{"compound": "monoclinic Au1 Cs4 Sn3 Tl1", "space_group": "Cc, no. 9", "method": "GGA-PBE", "ρ [g/cm³]": 5.23, "E_compound − E_competing phases [meV atom⁻¹]": -12, "cohesion energy [eV atom⁻¹]": 2.25}
{"compound": "rhombohedral I2 Te1 Th2", "space_group": "R-3m, no. 166", "method": "r²SCAN+rVV10", "ρ [g/cm³]": 8.09, "cohesion energy [eV atom⁻¹]": 4.86, "density of states at the Fermi level [per eV per atom]": 0.341}
{"compound": "orthorhombic S3 Ta1 Tl1", "space_group": "Pnma, no. 62", "method": "r²SCAN", "ρ [g/cm³]": 6.73, "E_compound − E_competing phases [meV atom⁻¹]": -26, "cohesion energy [eV atom⁻¹]": 4.74}
{"compound": "orthorhombic B3 Mn1 Re2", "space_group": "Cmcm, no. 63", "method": "GGA-PBE", "ρ [g/cm³]": 13.28, "E_compound − E_competing phases [meV atom⁻¹]": 120, "cohesion energy [eV atom⁻¹]": 6.66, "density of states at the Fermi level [per eV per atom]": 0.44}
{"compound": "tetragonal Co1 K1 O2", "space_group": "P4/nmm, no. 129", "method": "r²SCAN+rVV10", "ρ [g/cm³]": 3.87, "E_compound − E_competing phases [meV atom⁻¹]": 23, "cohesion energy [eV atom⁻¹]": 4.40, "experiment": "density = 3.65 g/cm³ (tetragonal, powder, directly measured, not X-ray density)"}
{"compound": "β-hafnium", "method": "GGA-PBEsol", "ρ [g/cm³]": 13.97, "average nearest-neighbor distance ⟨dNN⟩ [angstrom]": 3.020, "lattice parameter along the a axis [angstrom]": 3.487, "d_min(Hf–any atom) [angstrom]": 3.020, "experiment": "density = 12.61 g/cm³ (bcc, 2273 K), a = 3.62 Å (β, cubic, high-temperature phase)"}
{"compound": "trigonal Ca1 Cl4 Mn2 Te1", "space_group": "P-3m1, no. 164", "method": "PBE+U", "ρ [g/cm³]": 2.96}
{"compound": "triclinic Mn3 O5", "space_group": "P-1, no. 2", "method": "PBE+U", "ρ [g/cm³]": 4.49}
{"compound": "monoclinic C2 Ca1 N1 Na1", "space_group": "Pm, no. 6", "method": "r²SCAN", "ρ [g/cm³]": 2.48, "cohesion energy [eV atom⁻¹]": 5.05}
{"compound": "monoclinic Cr6 In1 O24 Rb2 Tl3", "space_group": "Cm, no. 8", "method": "r²SCAN+rVV10", "ρ [g/cm³]": 4.56, "E_compound − E_competing phases [meV atom⁻¹]": 6, "cohesion energy [eV atom⁻¹]": 4.57}
{"compound": "FeAsO4", "space_group": "Cmcm", "method": "r²SCAN+U", "ρ [g/cm³]": 4.62, "experiment": "FeAsO4 (monoclinic, P21/c): density = 4.32 g/cm³ (single crystal, specific gravity)"}
{"compound": "monoclinic B1 Ba1 Be2 O7 P1", "space_group": "Pc, no. 7", "system": "no spin", "method": "r²SCAN", "ρ [g/cm³]": 3.93, "cohesion energy [eV atom⁻¹]": 6.19}
{"compound": "PdBrF", "space_group": "P3m1", "method": "r²SCAN+rVV10", "ρ [g/cm³]": 5.71, "E_compound − E_competing phases [meV atom⁻¹]": 30, "cohesion energy [eV atom⁻¹]": 3.16}
{"compound": "cubic Ni1 Sb1 Te1", "space_group": "P213, no. 198", "method": "r²SCAN", "ρ [g/cm³]": 8.02, "E_compound − E_competing phases [meV atom⁻¹]": 38, "cohesion energy [eV atom⁻¹]": 3.35, "density of states at the Fermi level [per eV per atom]": 0.47}
{"compound": "WB6", "space_group": "Pnnm", "method": "GGA-PBE", "ρ [g/cm³]": 7.70, "E_compound − E_competing phases [meV atom⁻¹]": 463, "cohesion energy [eV atom⁻¹]": 6.27, "density of states at the Fermi level [per eV per atom]": 0.23}
{"compound": "orthorhombic Ag1 Au1 S1", "space_group": "Cmme, no. 67", "method": "r²SCAN+rVV10", "ρ [g/cm³]": 8.34, "cohesion energy [eV atom⁻¹]": 3.40, "experiment": "Ag1 Au1 S1 (petrovskaite): density = 9.44 g/cm³ (X-ray density)"}
{"compound": "Ni4Ga3", "space_group": "R-3", "method": "r²SCAN", "ρ [g/cm³]": 9.00, "cohesion energy [eV atom⁻¹]": 4.21, "density of states at the Fermi level [per eV per atom]": 0.52}
{"compound": "CdSb4Te7", "space_group": "P-3m1", "method": "optB86b-vdW", "ρ [g/cm³]": 6.50, "density of states at the Fermi level [per eV per atom]": 0.00}
{"compound": "hexagonal Hg1 Sr1 Zn1", "space_group": "P63/mmc, no. 194", "method": "r²SCAN", "ρ [g/cm³]": 7.33, "E_compound − E_competing phases [meV atom⁻¹]": 23, "cohesion energy [eV atom⁻¹]": 1.67, "density of states at the Fermi level [per eV per atom]": 0.60}
{"compound": "monoclinic Rb1 Sc2 Se5 Y1", "space_group": "P21/m, no. 11", "method": "r²SCAN+rVV10", "ρ [g/cm³]": 4.47, "cohesion energy [eV atom⁻¹]": 5.01}
{"compound": "orthorhombic Ge2 Rh1 Y1", "space_group": "Immm, no. 71", "method": "r²SCAN", "ρ [g/cm³]": 7.44, "E_compound − E_competing phases [meV atom⁻¹]": -13, "cohesion energy [eV atom⁻¹]": 5.23, "density of states at the Fermi level [per eV per atom]": 0.25}
{"compound": "cubic Cd4 Mg1 Pt1", "space_group": "F-43m, no. 216", "method": "r²SCAN", "ρ [g/cm³]": 9.44, "E_compound − E_competing phases [meV atom⁻¹]": 292, "cohesion energy [eV atom⁻¹]": 1.96, "density of states at the Fermi level [per eV per atom]": 0.19}
{"compound": "rhombohedral Fe1 O2 Tl1", "space_group": "R-3c, no. 167", "method": "r²SCAN+U", "ρ [g/cm³]": 7.52, "E_compound − E_competing phases [meV atom⁻¹]": -19}
{"compound": "orthorhombic Mg1 Ni1 Pb2", "space_group": "Cmcm, no. 63", "method": "r²SCAN", "ρ [g/cm³]": 9.30, "cohesion energy [eV atom⁻¹]": 2.94, "density of states at the Fermi level [per eV per atom]": 0.42}
{"compound": "cubic Co2 Mn1 Nb1", "space_group": "Fm-3m, no. 225", "method": "r²SCAN", "ρ [g/cm³]": 8.32, "cohesion energy [eV atom⁻¹]": 5.01, "density of states at the Fermi level [per eV per atom]": 0.48}
{"compound": "cubic Hf1 Rh1", "space_group": "Pm-3m, no. 221", "method": "r²SCAN", "ρ [g/cm³]": 13.60, "E_compound − E_competing phases [meV atom⁻¹]": 73, "density of states at the Fermi level [per eV per atom]": 0.89}
{"compound": "cubic elpasolite Cs2KYF6", "method": "GGA-PBE", "ρ [g/cm³]": 3.81, "E_compound − E_competing phases [meV atom⁻¹]": -14, "cohesion energy [eV atom⁻¹]": 4.69}
{"compound": "monoclinic B11 K3 Si3", "space_group": "Cm, no. 8", "method": "r²SCAN+rVV10", "ρ [g/cm³]": 2.46, "cohesion energy [eV atom⁻¹]": 5.14}
{"compound": "BaCu2S2", "space_group": "I4/mmm", "method": "r²SCAN+rVV10", "ρ [g/cm³]": 5.81, "E_compound − E_competing phases [meV atom⁻¹]": 8, "cohesion energy [eV atom⁻¹]": 4.46}
{"compound": "tetragonal Ge1 Sc1 Ti1", "space_group": "P4/nmm, no. 129", "method": "r²SCAN", "ρ [g/cm³]": 4.93, "E_compound − E_competing phases [meV atom⁻¹]": -42, "cohesion energy [eV atom⁻¹]": 5.00, "density of states at the Fermi level [per eV per atom]": 0.63}
{"compound": "KVTcO5", "space_group": "P21/m", "method": "r²SCAN+U", "ρ [g/cm³]": 3.92}
{"compound": "Sn2P2S6", "space_group": "R-3", "method": "optB86b-vdW", "ρ [g/cm³]": 3.40, "E_compound − E_competing phases [meV atom⁻¹]": 54, "experiment": "Sn2P2S6 (monoclinic, first modification): density = 3.54 g/cm³"}